Calculated properties

## La4SbAs3 in Pmmm
r²SCAN+rVV10 results
Im ε_inter at ħω = 3 eV: 9.6
Im ε_inter at ħω = 5 eV: 8.2

## V2O11Se2 in C2/c, Co_V defect, host decomposition products as atomic reservoirs
r²SCAN with HSE06 band edges results
formation energy (E_F = E_g/2): 1.36 eV

## Ir3Ni in Imm2
r²SCAN results
elastic constant C11: 571 GPa
elastic constant C12: 206 GPa
elastic constant C13: 200 GPa
elastic constant C22: 576 GPa
elastic constant C23: 208 GPa
elastic constant C33: 538 GPa

## bct In(101)/trigonal MgBr2(0001) stack
r²SCAN+rVV10 results
minimum atom–atom distance between film and substrate: 3.81 Å
dipole potential step across the interface: 0.310 eV

## K2Ni3S4 in Fddd
r²SCAN results
phonon free energy at 50 K: 38 meV/atom
phonon free energy at 100 K: 34 meV/atom
phonon free energy at 200 K: 18 meV/atom
phonon free energy at 298 K: -9 meV/atom
phonon free energy at 600 K: -133 meV/atom
phonon free energy at 1000 K: -357 meV/atom

## MgNi7Sb2 in I4/mmm
r²SCAN results
reflectivity (450 nm): 54 %
reflectivity (550 nm): 62 %
reflectivity (633 nm): 68 %
reflectivity (650 nm): 68 %

## Pt2Ba5O9 in P321, Cl_O defect, Wyckoff position 6g (0.18, 0.49, 0.03)
r²SCAN with HSE06 band edges results
zero-phonon line (ZPL) for hole capture at q = -1: 1.90 eV

## ZnCu2MgSr2 in Ibam
r²SCAN results
N(E_F): 0.56 per eV per atom